When Y3Ag2Ga3 [Cmcm] is calculated with DFT (r2SCAN), the occupation n_4p per Ga atom is 2.6 and the band center ε_4p − E_F of occupied Ga states is -2.03 eV.
When Sr5Pb3ZnO12 [P-62m] is calculated with DFT (r2SCAN), the occupation n_6s per Pb atom is 1.0, the mean energy of the filled lead 6s states measured from the valence band edge is -6.33 eV, the occupation n_6p per Pb atom is 0.9, the mean energy of the filled lead 6p states measured from the valence band edge is -2.65 eV, the occupation n_3d per Zn atom is 9.9 and the mean energy of the filled zinc 3d states measured from the valence band edge is -5.21 eV.
When AlZnAuPd [F-43m, cubic] is calculated with DFT (r2SCAN), the occupation n_4d per Pd atom is 9.5, the band center ε_4d − E_F of occupied Pd states is -3.55 eV, the occupation n_5d per Au atom is 9.7, the band center ε_5d − E_F of occupied Au states is -5.77 eV, the occupation n_3d per Zn atom is 10 and the band center ε_3d − E_F of occupied Zn states is -7.93 eV.
We ran DFT (r2SCAN) on Ru₃CeSi₂ [P6/mmm, hexagonal] and found that its occupation n_5d per Ce atom is 2.2, its band center ε_5d − E_F of occupied Ce states is -2.26 eV, its occupation n_4f per Ce atom is 1.1, its band center ε_4f − E_F of occupied Ce states is -0.49 eV, its occupation n_4d per Ru atom is 7.5 and its band center ε_4d − E_F of occupied Ru states is -2.41 eV.
When Ga₂RhGe [Cmcm, orthorhombic] is calculated with DFT (r2SCAN), the occupation n_4d per Rh atom is 8.3, the band center ε_4d − E_F of occupied Rh states is -3.32 eV, the occupation n_4s per Ga atom is 1.1, the band center ε_4s − E_F of occupied Ga states is -6.69 eV, the occupation n_4p per Ga atom is 2.1 and the band center ε_4p − E_F of occupied Ga states is -4.30 eV.
When PuBiCaO₆ [P-31c, trigonal] is calculated with r²SCAN+U, the occupation n_5f per Pu atom is 4.7, the mean energy of the filled plutonium 5f states measured from the valence band edge is -1.80 eV, the occupation n_2p per O atom is 4.7 and the mean energy of the filled oxygen 2p states measured from the valence band edge is -2.07 eV.
When ZnCuNiNb [P4mm, tetragonal] is calculated with DFT (r2SCAN), the occupation n_4d per Nb atom is 4.4, the band center ε_4d − E_F of occupied Nb states is -2.43 eV, the occupation n_3d per Ni atom is 8.9, the band center ε_3d − E_F of occupied Ni states is -2.14 eV, the occupation n_3d per Cu atom is 9.7 and the band center ε_3d − E_F of occupied Cu states is -3.46 eV.
We ran DFT (r2SCAN) on IrRhMg₂O₆ [R3, rhombohedral] and found that its occupation n_4d per Rh atom is 7.2, its band center ε_4d − E_F of occupied Rh states is -2.88 eV, its occupation n_5d per Ir atom is 6.5, its band center ε_5d − E_F of occupied Ir states is -4.14 eV, its occupation n_2p per O atom is 5.1 and its band center ε_2p − E_F of occupied O states is -4.24 eV.
We ran DFT (r2SCAN) on Ni₂La₂Ca [P4/mbm, tetragonal] and found that its occupation n_5d per La atom is 2.5, its band center ε_5d − E_F of occupied La states is -1.73 eV, its occupation n_4f per La atom is 0.2, its band center ε_4f − E_F of occupied La states is -1.39 eV, its occupation n_3d per Ni atom is 8.9 and its band center ε_3d − E_F of occupied Ni states is -1.67 eV.
We ran DFT (r2SCAN) on V₆Ge₂B [P-62m, hexagonal] and found that its occupation n_2p per B atom is 2.7 and its band center ε_2p − E_F of occupied B states is -3.41 eV.
We ran r²SCAN+rVV10 on nitronium nitrate (dinitrogen pentoxide) and found that its occupation n_2p per N atom is 2.0, its mean energy of the filled nitrogen 2p states measured from the valence band edge is -9.99 eV, its occupation n_2p per O atom is 4.1 and its mean energy of the filled oxygen 2p states measured from the valence band edge is -4.79 eV.
We ran DFT (r2SCAN) on AlIrTa [I4mm, tetragonal] and found that its occupation n_5d per Ta atom is 4.1, its band center ε_5d − E_F of occupied Ta states is -2.35 eV, its occupation n_5d per Ir atom is 8.0, its band center ε_5d − E_F of occupied Ir states is -3.43 eV, its occupation n_3p per Al atom is 2.3 and its band center ε_3p − E_F of occupied Al states is -4.06 eV.
We ran r²SCAN+rVV10 on Y₄Sb₂PSe [P2/m, monoclinic] and found that its occupation n_4d per Y atom is 2.0, its occupation n_5s per Sb atom is 1.5, its band center ε_5s − E_F of occupied Sb states is -9.61 eV, its occupation n_5p per Sb atom is 3.9, its band center ε_5p − E_F of occupied Sb states is -2.69 eV and its occupation n_3p per P atom is 4.0.
When Rb2CdZn2S4 [C2/m] is calculated with r²SCAN+rVV10, the occupation n_4p per Rb atom is 6.0, the mean energy of the filled rubidium 4p states measured from the valence band edge is -10.74 eV, the occupation n_4d per Cd atom is 10, the mean energy of the filled cadmium 4d states measured from the valence band edge is -7.85 eV, the occupation n_3d per Zn atom is 10 and the mean energy of the filled zinc 3d states measured from the valence band edge is -6.38 eV.
We ran r²SCAN+U on CaW₂O₉P₂ [Pnma, orthorhombic] and found that its occupation n_5d per W atom is 3.9, its mean energy of the filled tungsten 5d states measured from the valence band edge is -2.94 eV, its occupation n_3p per P atom is 1.0, its mean energy of the filled phosphorus 3p states measured from the valence band edge is -7.74 eV, its occupation n_2p per O atom is 5.1 and its mean energy of the filled oxygen 2p states measured from the valence band edge is -5.39 eV.
When GaIn₂Ti₉ [P4/mmm, tetragonal] is calculated with DFT (r2SCAN), the occupation n_4s per Ga atom is 1.2, the band center ε_4s − E_F of occupied Ga states is -6.94 eV, the occupation n_4p per Ga atom is 2.9 and the band center ε_4p − E_F of occupied Ga states is -2.49 eV.
When ordered Rb₁.₅K₀.₅TlF₃ [C2/m, monoclinic] is calculated with DFT (r2SCAN), the occupation n_6p per Tl atom is 0.5, the mean energy of the filled thallium 6p states measured from the valence band edge is -2.46 eV, the occupation n_2p per F atom is 5.8 and the mean energy of the filled fluorine 2p states measured from the valence band edge is -1.99 eV.
When C₇H₄BrN₃O₂ [P2₁/c, monoclinic] is calculated with r²SCAN+rVV10, the occupation n_2p per N atom is 3.1, the mean energy of the filled nitrogen 2p states measured from the valence band edge is -5.68 eV, the occupation n_4p per Br atom is 5.0 and the mean energy of the filled bromine 4p states measured from the valence band edge is -2.89 eV.
We ran DFT (r2SCAN) on AlPdTi₂ [P4/mmm, tetragonal] and found that its occupation n_3d per Ti atom is 2.9, its band center ε_3d − E_F of occupied Ti states is -1.65 eV, its occupation n_4d per Pd atom is 9.2, its band center ε_4d − E_F of occupied Pd states is -3.84 eV, its occupation n_3p per Al atom is 2.5 and its band center ε_3p − E_F of occupied Al states is -2.85 eV.
When SnAlHf₄N₂ [P-6m2, hexagonal] is calculated with DFT (r2SCAN), the occupation n_5d per Hf atom is 2.8, the band center ε_5d − E_F of occupied Hf states is -3.22 eV, the occupation n_3p per Al atom is 2.2, the band center ε_3p − E_F of occupied Al states is -2.82 eV, the occupation n_5s per Sn atom is 1.3 and the band center ε_5s − E_F of occupied Sn states is -8.30 eV.
We ran DFT (r2SCAN) on La2Au2Zn [P4/mbm] and found that its occupation n_5d per La atom is 2.4, its band center ε_5d − E_F of occupied La states is -2.35 eV, its occupation n_4f per La atom is 0.2, its band center ε_4f − E_F of occupied La states is -2.18 eV, its occupation n_5d per Au atom is 9.5 and its band center ε_5d − E_F of occupied Au states is -5.18 eV.
We ran DFT (r2SCAN) on Re₂ThLa₂N₆ [I4/mmm, tetragonal] and found that its occupation n_5d per La atom is 1.4, its band center ε_5d − E_F of occupied La states is -3.36 eV, its occupation n_4f per La atom is 0.2, its band center ε_4f − E_F of occupied La states is -2.27 eV, its occupation n_6d per Th atom is 1.8 and its band center ε_6d − E_F of occupied Th states is -4.44 eV.
When FeCo2Ga4 [I4/mmm] is calculated with DFT (r2SCAN), the occupation n_3d per Fe atom is 6.9, the band center ε_3d − E_F of occupied Fe states is -2.23 eV, the occupation n_3d per Co atom is 8.0, the band center ε_3d − E_F of occupied Co states is -1.93 eV, the occupation n_4s per Ga atom is 1.1 and the band center ε_4s − E_F of occupied Ga states is -7.35 eV.
When Ga₂PdHf₆ [P-62m, hexagonal] is calculated with DFT (r2SCAN), the occupation n_4p per Ga atom is 2.5 and the band center ε_4p − E_F of occupied Ga states is -2.40 eV.
We ran r²SCAN+rVV10 on Zr(HPO3)2 [P-3m1] and found that its occupation n_2p per O atom is 5.0 and its mean energy of the filled oxygen 2p states measured from the valence band edge is -2.72 eV.
We ran r²SCAN+rVV10 on Ba₂SiAs₃ [Cmce, orthorhombic] and found that its occupation n_5p per Ba atom is 6.0, its band center ε_5p − E_F of occupied Ba states is -12.88 eV, its occupation n_3p per Si atom is 2.5, its occupation n_4s per As atom is 1.7, its band center ε_4s − E_F of occupied As states is -9.75 eV and its occupation n_4p per As atom is 4.2.
We ran DFT (r2SCAN) on InAu₆Ag₅ [Immm, orthorhombic] and found that its occupation n_5p per In atom is 2.5 and its band center ε_5p − E_F of occupied In states is -4.09 eV.
We ran DFT (r2SCAN) on PdRhZr [Cmmm, orthorhombic] and found that its occupation n_4d per Zr atom is 2.8, its band center ε_4d − E_F of occupied Zr states is -3.15 eV, its occupation n_4d per Rh atom is 8.3, its band center ε_4d − E_F of occupied Rh states is -2.77 eV, its occupation n_4d per Pd atom is 9.2 and its band center ε_4d − E_F of occupied Pd states is -3.66 eV.
We ran DFT (r2SCAN) on UCuGe [P-6m2] and found that its occupation n_6d per U atom is 2.7, its band center ε_6d − E_F of occupied U states is -2.68 eV, its occupation n_5f per U atom is 2.9, its band center ε_5f − E_F of occupied U states is -0.58 eV, its occupation n_3d per Cu atom is 9.6 and its band center ε_3d − E_F of occupied Cu states is -3.53 eV.
We ran DFT (r2SCAN) on Ir₅CoHf₆ [P2/m, monoclinic] and found that its occupation n_5d per Hf atom is 3.0, its band center ε_5d − E_F of occupied Hf states is -3.32 eV, its occupation n_3d per Co atom is 7.7, its band center ε_3d − E_F of occupied Co states is -2.44 eV, its occupation n_5d per Ir atom is 7.9 and its band center ε_5d − E_F of occupied Ir states is -3.57 eV.
When Zr₄Sc₂Ge₃C₃ [C2/c, monoclinic] is calculated with DFT (r2SCAN), the occupation n_2p per C atom is 3.3 and the band center ε_2p − E_F of occupied C states is -2.95 eV.
When TiNiPdIn [F-43m] is calculated with DFT (r2SCAN), the occupation n_5s per In atom is 1.2, the band center ε_5s − E_F of occupied In states is -6.74 eV, the occupation n_5p per In atom is 2.7 and the band center ε_5p − E_F of occupied In states is -3.32 eV.